Calculated properties

Q: What does r2SCAN give for Ba2CaAu2 (P4/mbm)?
A: The energy above hull is 32 meV/atom, the cohesive energy is 3.26 eV/atom, the states at Fermi level is 0.73 per eV per atom, the unenhanced Sommerfeld coefficient is 8.55 mJ/(mol K²), the density is 6.84 g/cm³ and the formation energy with spin-orbit coupling is -0.660 eV/atom.

Task: estimate the r2SCAN result for Y2NiIn (P4/mmm).
Answer: energy above hull 65 meV/atom, cohesive energy 4.29 eV/atom, states at Fermi level 0.52 per eV per atom, unenhanced Sommerfeld coefficient 4.96 mJ/(mol K²) and density 6.39 g/cm³

Q: What does r2SCAN give for SrMg4Ag5 (P4/mmm)?
A: The energy above hull is 57 meV/atom, the cohesive energy is 2.47 eV/atom, the states at Fermi level is 0.41 per eV per atom, the unenhanced Sommerfeld coefficient is 9.7 mJ/(mol K²) and the density is 6.00 g/cm³.

Task: estimate the r2SCAN result for LaIr2Si (I4_1/amd).
Answer: energy above hull 0.0 meV/atom, cohesive energy 6.79 eV/atom, states at Fermi level 0.33 per eV per atom, unenhanced Sommerfeld coefficient 3.16 mJ/(mol K²), density 12.06 g/cm³ and formation energy with spin-orbit coupling -1.054 eV/atom

Task: estimate the r2SCAN result for Rh2IrPt6 (P-1).
Answer: energy above hull 34 meV/atom, cohesive energy 5.78 eV/atom, states at Fermi level 1.38 per eV per atom, unenhanced Sommerfeld coefficient 29.25 mJ/(mol K²), density 19.43 g/cm³ and formation energy with spin-orbit coupling 0.009 eV/atom

Q: What does r2SCAN give for LiTlTeS3 (Cmcm)?
A: The energy above hull is 73 meV/atom, the cohesive energy is 2.93 eV/atom, the states at Fermi level is 0.09 per eV per atom, the unenhanced Sommerfeld coefficient is 1.20 mJ/(mol K²), the density is 5.18 g/cm³ and the formation energy with spin-orbit coupling is -0.436 eV/atom.

Task: estimate the r2SCAN result for V5W2Cr (I4/mmm).
Answer: energy above hull 39 meV/atom, cohesive energy 5.36 eV/atom, states at Fermi level 1.02 per eV per atom, unenhanced Sommerfeld coefficient 19.28 mJ/(mol K²), density 10.22 g/cm³ and formation energy with spin-orbit coupling -0.003 eV/atom

Q: What does r2SCAN give for Ca3AuIn3Ge2 (P-62m)?
A: The energy above hull is 0.0 meV/atom, the cohesive energy is 3.42 eV/atom, the states at Fermi level is 0.17 per eV per atom, the unenhanced Sommerfeld coefficient is 3.69 mJ/(mol K²), the density is 6.33 g/cm³ and the formation energy with spin-orbit coupling is -0.694 eV/atom.

Q: What does r2SCAN give for NbVMn2 (Fm-3m)?
A: The energy above hull is 79 meV/atom, the cohesive energy is 4.44 eV/atom, the states at Fermi level is 0.61 per eV per atom, the unenhanced Sommerfeld coefficient is 5.76 mJ/(mol K²) and the density is 7.37 g/cm³.

Task: estimate the r2SCAN result for Eu3VO5(OH)3 (P2_1/m).
Answer: energy above hull 0.0 meV/atom, cohesive energy 5.30 eV/atom, states at Fermi level 0.92 per eV per atom, unenhanced Sommerfeld coefficient 32.4 mJ/(mol K²) and density 6.08 g/cm³

Q: What does r2SCAN give for PrNi2Ge2 (I4/mmm)?
A: The energy above hull is 0.0 meV/atom, the states at Fermi level is 0.68 per eV per atom, the unenhanced Sommerfeld coefficient is 8.05 mJ/(mol K²) and the density is 7.93 g/cm³.

Q: What does r2SCAN give for MoPt6Zn (P4/mmm)?
A: The energy above hull is 0.0 meV/atom, the cohesive energy is 5.51 eV/atom, the states at Fermi level is 0.51 per eV per atom, the unenhanced Sommerfeld coefficient is 9.60 mJ/(mol K²), the density is 18.42 g/cm³ and the formation energy with spin-orbit coupling is -0.344 eV/atom.

Task: estimate the r2SCAN result for CuTaS2 (P6_3mc).
Answer: energy above hull 52 meV/atom, cohesive energy 5.35 eV/atom, states at Fermi level 0.02 per eV per atom, unenhanced Sommerfeld coefficient 0.20 mJ/(mol K²), density 7.91 g/cm³ and formation energy with spin-orbit coupling -0.901 eV/atom

Q: What does r2SCAN give for Mn2Ni5Ga (I4/mmm)?
A: The energy above hull is 35 meV/atom, the cohesive energy is 4.33 eV/atom, the states at Fermi level is 0.55 per eV per atom, the unenhanced Sommerfeld coefficient is 10.40 mJ/(mol K²) and the density is 8.57 g/cm³.

Q: What does r²SCAN+rVV10 give for Pt2IrTe6 (P-31m)?
A: The energy above hull is 0.0 meV/atom, the cohesive energy is 4.29 eV/atom, the states at Fermi level is 0.18 per eV per atom, the unenhanced Sommerfeld coefficient is 3.69 mJ/(mol K²), the density is 10.07 g/cm³ and the formation energy with spin-orbit coupling is -0.398 eV/atom.

Task: estimate the r²SCAN+rVV10 result for K2Zn2BiAs (P-6m2).
Answer: energy above hull 53 meV/atom, cohesive energy 2.23 eV/atom, states at Fermi level 0.04 per eV per atom, unenhanced Sommerfeld coefficient 0.60 mJ/(mol K²), density 4.66 g/cm³ and formation energy with spin-orbit coupling -0.418 eV/atom

Q: What does r2SCAN give for CaYCu2Si4 (Amm2)?
A: The energy above hull is 54 meV/atom, the cohesive energy is 4.61 eV/atom, the states at Fermi level is 0.24 per eV per atom, the unenhanced Sommerfeld coefficient is 4.40 mJ/(mol K²) and the density is 4.47 g/cm³.

Task: estimate the r2SCAN result for CuIn2 (Fm-3m).
Answer: energy above hull 0.0 meV/atom, cohesive energy 2.98 eV/atom, states at Fermi level 0.32 per eV per atom, unenhanced Sommerfeld coefficient 2.25 mJ/(mol K²) and density 7.81 g/cm³

Q: What does r2SCAN give for ZrTi4Co5 (P4/mmm)?
A: The energy above hull is 17 meV/atom, the cohesive energy is 5.18 eV/atom, the states at Fermi level is 0.55 per eV per atom, the unenhanced Sommerfeld coefficient is 13.0 mJ/(mol K²) and the density is 6.88 g/cm³.

Task: estimate the r2SCAN result for AgCrNpO6 (P-31c).
Answer: energy above hull 112 meV/atom, cohesive energy 5.11 eV/atom, states at Fermi level 0.25 per eV per atom, unenhanced Sommerfeld coefficient 5.22 mJ/(mol K²), density 7.28 g/cm³ and formation energy with spin-orbit coupling -2.061 eV/atom

Q: What does r2SCAN give for Ca2Pt3AuSi4 (P-4m2)?
A: The energy above hull is 6 meV/atom, the cohesive energy is 5.22 eV/atom, the states at Fermi level is 0.36 per eV per atom, the unenhanced Sommerfeld coefficient is 8.5 mJ/(mol K²), the density is 9.11 g/cm³ and the formation energy with spin-orbit coupling is -0.886 eV/atom.

Q: What does r2SCAN give for SrMg2Al2 (I4/mmm)?
A: The energy above hull is 30 meV/atom, the cohesive energy is 2.63 eV/atom, the states at Fermi level is 0.51 per eV per atom, the unenhanced Sommerfeld coefficient is 6.00 mJ/(mol K²) and the density is 2.45 g/cm³.

Task: estimate the r2SCAN result for Sc6PdP2S3 (C2/m).
Answer: energy above hull 75 meV/atom, cohesive energy 5.40 eV/atom, states at Fermi level 0.44 per eV per atom, unenhanced Sommerfeld coefficient 12.5 mJ/(mol K²) and density 4.01 g/cm³

Q: What does r2SCAN give for Sr2Mn3Bi2O2 (I4/mmm)?
A: The energy above hull is 4 meV/atom, the cohesive energy is 3.98 eV/atom, the states at Fermi level is 0.18 per eV per atom, the unenhanced Sommerfeld coefficient is 3.87 mJ/(mol K²), the density is 7.00 g/cm³ and the formation energy with spin-orbit coupling is -1.351 eV/atom.

Q: What does r2SCAN give for Ag4Sn (I4/m)?
A: The energy above hull is 26 meV/atom, the cohesive energy is 2.92 eV/atom, the states at Fermi level is 0.26 per eV per atom, the unenhanced Sommerfeld coefficient is 3.05 mJ/(mol K²), the density is 9.89 g/cm³ and the formation energy with spin-orbit coupling is 0.028 eV/atom.
In the lab, Ag4Sn (Mg type (hP2), P63/mmc) shows a density of 10 g/cm³.

Task: estimate the r2SCAN result for CoPt5 (Amm2).
Answer: energy above hull 74 meV/atom, cohesive energy 5.55 eV/atom, states at Fermi level 0.84 per eV per atom, unenhanced Sommerfeld coefficient 11.94 mJ/(mol K²), density 19.14 g/cm³ and formation energy with spin-orbit coupling -0.011 eV/atom

Q: What does r2SCAN give for Mg4HfAu5 (P4/mmm)?
A: The energy above hull is 19 meV/atom, the cohesive energy is 3.62 eV/atom, the states at Fermi level is 0.34 per eV per atom, the unenhanced Sommerfeld coefficient is 8.1 mJ/(mol K²), the density is 11.72 g/cm³ and the formation energy with spin-orbit coupling is -0.598 eV/atom.

Q: What does r2SCAN give for Ir2NbGa (I4/mmm)?
A: The energy above hull is 21 meV/atom, the cohesive energy is 6.50 eV/atom, the states at Fermi level is 0.23 per eV per atom, the unenhanced Sommerfeld coefficient is 2.20 mJ/(mol K²), the density is 15.12 g/cm³ and the formation energy with spin-orbit coupling is -0.602 eV/atom.

Task: estimate the r2SCAN result for Cu3Al (P4/mmm).
Answer: energy above hull 11 meV/atom, cohesive energy 4.01 eV/atom, states at Fermi level 0.28 per eV per atom, unenhanced Sommerfeld coefficient 2.68 mJ/(mol K²) and density 7.48 g/cm³

Q: What does r2SCAN give for PtAl4B (I4_1/amd)?
A: The energy above hull is 19 meV/atom, the cohesive energy is 4.86 eV/atom, the states at Fermi level is 0.31 per eV per atom, the unenhanced Sommerfeld coefficient is 4.44 mJ/(mol K²), the density is 5.74 g/cm³ and the formation energy with spin-orbit coupling is -0.487 eV/atom.

Q: What does r2SCAN give for La3Ni4P4O2 (I4/mmm)?
A: The energy above hull is 11 meV/atom, the cohesive energy is 5.53 eV/atom, the states at Fermi level is 0.39 per eV per atom, the unenhanced Sommerfeld coefficient is 12.0 mJ/(mol K²) and the density is 6.31 g/cm³.

Task: estimate the r2SCAN result for Ag7In2Sn2 (C2/m).
Answer: energy above hull 123 meV/atom, cohesive energy 2.77 eV/atom, states at Fermi level 0.33 per eV per atom, unenhanced Sommerfeld coefficient 8.5 mJ/(mol K²), density 8.76 g/cm³ and formation energy with spin-orbit coupling 0.083 eV/atom